First-principles data

In2GaP2Bi (space group Cm, monoclinic)
functional: PET-OMat-S (machine-learned potential)
unit cell volume: 338.5 Å³
number of atoms in the cell: 12

Ba3MgGe2O8 (space group P-3, trigonal)
functional: r2SCAN meta-GGA
unit cell volume (42 atoms): 629.6 Å³
volume per atom: 14.99 Å³

Li3LaAs2 (space group P-3m1)
functional: HSE06 hybrid DFT
unit cell volume: 114.5 Å³
number of atoms in the cell: 6
volume per atom: 19.09 Å³

UAuSi (space group P-6m2)
functional: DFT (PBE)
unit cell volume (Z = 1): 62.04 Å³

Na4BaO3 (space group Imm2)
functional: r2SCAN meta-GGA
unit cell volume (Z = 2): 283.5 Å³
volume per atom: 17.72 Å³

BaZn2Al (space group R3m)
functional: vdW-DF-cx
unit cell volume (hexagonal axes, 12 atoms): 289.8 Å³

In5AlP6 (space group Pm, monoclinic)
functional: DFT (PBEsol)
unit cell volume (Z = 1): 293.7 Å³
volume per atom: 24.48 Å³

ordered PbS0.5Se0.5 (space group P-3m1, trigonal)
functional: DFT (PBEsol)
unit cell volume: 265.6 Å³
number of atoms in the cell: 8
volume per atom: 33.20 Å³

LuScNb2Si2 (space group P4mm, tetragonal)
functional: r2SCAN meta-GGA
unit cell volume (Z = 1): 115.0 Å³
volume per atom: 19.16 Å³

HgMgTe2 (space group R3m, rhombohedral)
functional: SevenNet-0+D3(BJ) (machine-learned potential)
unit cell volume (hexagonal axes): 408.4 Å³
number of formula units Z: 3
volume per atom: 34.03 Å³

gamma-Ag2WO4 (space group Fd-3m)
functional: AM05
unit cell volume: 810.3 Å³
number of atoms in the cell: 56

MoRu3 (space group Pm-3m, cubic)
functional: MACE-MPA-0 (machine-learned potential)
unit cell volume (Z = 1): 57.89 Å³

beta-quartz BeF2
functional: SevenNet-l3i5+D3(BJ) (machine-learned potential)
unit cell volume (9 atoms): 110.7 Å³
volume per atom: 12.30 Å³

AgGaP2Se5S (space group P1)
functional: MACE-MPA-0+D3(BJ) (machine-learned potential)
unit cell volume: 229.4 Å³
number of formula units Z: 1

cubic antiperovskite Na3OCl
functional: PET-OMAD-S (machine-learned potential)
unit cell volume (Z = 1): 90.36 Å³
volume per atom: 18.07 Å³

NaFeO2 (space group C2/m, monoclinic)
functional: DFT (PBEsol)
unit cell volume (8 atoms): 83.16 Å³

CoZn2O3 (space group Cm, monoclinic)
functional: SevenNet-l3i5 (machine-learned potential)
unit cell volume: 148.9 Å³
number of atoms in the cell: 12

Be2Cd3SeS4 (space group Cm, monoclinic)
functional: DFT (PBEsol)
unit cell volume: 408.9 Å³
number of formula units Z: 2

glaserite-type Na2BaMg(PO4)2 (space group P-3m1, trigonal)
functional: HSE06 hybrid DFT
unit cell volume: 171.9 Å³
number of atoms in the cell: 14
volume per atom: 12.28 Å³

KCd2IO6 (space group R3, rhombohedral)
functional: r2SCAN meta-GGA
unit cell volume (hexagonal axes): 429.0 Å³
number of formula units Z: 3

Li3PSe4 (space group Pmn21, orthorhombic)
functional: PET-OMat-S (machine-learned potential)
unit cell volume (16 atoms): 378.5 Å³

MgInF5 (space group Immm, orthorhombic)
functional: DFT (PBEsol)
unit cell volume: 193.1 Å³
number of formula units Z: 2

W5Nb4 (space group C2/m, monoclinic)
functional: r2SCAN meta-GGA
unit cell volume (18 atoms): 300.7 Å³

LaGe (space group Pnma, orthorhombic)
functional: PET-OMAD-S (machine-learned potential)
unit cell volume (Z = 4): 208.5 Å³
volume per atom: 26.07 Å³

AgHgGa2O4 (space group P-6m2, hexagonal)
functional: r2SCAN meta-GGA
unit cell volume (8 atoms): 101.0 Å³

TiSi3C4 (space group P3m1, trigonal)
functional: DFT (PBEsol)
unit cell volume (Z = 1): 88.04 Å³

Mn3Al5 (space group P4/mmm, tetragonal)
functional: PET-OMat-S (machine-learned potential)
unit cell volume: 105.6 Å³
number of formula units Z: 1

K2HgGeTe4 (space group I-42m, tetragonal)
functional: r2SCAN meta-GGA
unit cell volume: 545.4 Å³
number of formula units Z: 2

Mg2CdNd (space group Fm-3m, cubic)
functional: MACE-MPA-0 (machine-learned potential)
unit cell volume: 382.3 Å³
number of atoms in the cell: 16

portlandite (Ca(OH)2)
functional: r2SCAN+rVV10
unit cell volume (5 atoms): 52.50 Å³

Ca3CuGa3 (space group C2/m, monoclinic)
functional: r2SCAN meta-GGA
unit cell volume (Z = 4): 653.0 Å³

YCoGe (space group Pnma, orthorhombic)
functional: r2SCAN meta-GGA
unit cell volume: 214.3 Å³
number of formula units Z: 4